## Mo4CP (space group I422, #97)
HSE06 results
average volume per atom: 12.7 Å^3/atom